Computed values

| Crystal | Space group | System | Method | Remark | Result |
|---|---|---|---|---|---|
| orthorhombic La$_5$Ga$_2$Te$_2$ | Cmce | - | r2SCAN+rVV10 | - | density of states at the Fermi level with spin-orbit coupling 0.57 per eV per atom |
| LiLuY2Al2Hf2O12 | I-42d | - | HSEsol | - | calculated direct band gap 6.49 eV; crystal density 6.88 g cm⁻³; E$_{compound}$ − E$_{competing}$ phases 40 meV atom⁻¹ |
| orthorhombic Sr$_2$PdAu$_3$ | Pmm2 | - | DFT-r2SCAN | - | interband ε$_2$ at 0.5 eV 26; interband ε$_2$ at 0.75 eV 10; interband ε$_2$ at 1 eV 7.2; interband ε$_2$ at 1.25 eV 8.8; interband ε$_2$ at 1.5 eV 12; interband ε$_2$ at 2 eV 8.8 |
| YAu3 | Pmmn | - | DFT-r2SCAN | - | formation energy from the elements -0.76 eV atom⁻¹ |
| orthorhombic Zr$_4$AgIn | Cmmm | - | DFT-r2SCAN | - | unscreened intraband plasma energy 3.76 eV; minimum unscreened plasma energy over polarizations 3.22 eV; lowest bulk plasmon energy 13.03 eV; −ε$_1$/ε$_2$ at 633 nm 0.04; solar absorptivity of the opaque material 40 %; fraction of daylight transmitted by a 10-nm-thick film 23 % |
| orthorhombic W$_2$CoIr | Pmma | (1+1) SL | DFT-r2SCAN | - | mean interatomic distance between cobalt and its 12 nearest neighbouring atoms 2.688 Å |
| TbRh2B2C | I4/mmm | - | DFT-r2SCAN | - | plasma frequency ω$_p$ 4.65 eV; root-mean-square Fermi velocity 5.41 ×10⁵ m/s; interconnect figure of merit ρλ 13.6 ×10⁻¹⁶ Ω m²; min. plasma freq. 4.34 eV; largest principal value of ω$_p$ 4.80 eV; resistivity–mean free path product along the best axis 12.9 ×10⁻¹⁶ Ω m² |
| orthorhombic CsBeF$_3$ | Pnma | mobile holes (h⁺) | r2SCAN + spin-orbit coupling | The holes are so heavy that they may hop rather than move in bands, which the calculation assumes | thermopower at 600 K for a doping level of 1e+18 cm⁻³ 848 uV/K; thermopower at 600 K for a doping level of 1e+19 cm⁻³ 650 uV/K; thermopower at 600 K for a doping level of 1e+20 cm⁻³ 452 uV/K; thermopower at 600 K for a doping level of 1e+21 cm⁻³ 253 uV/K |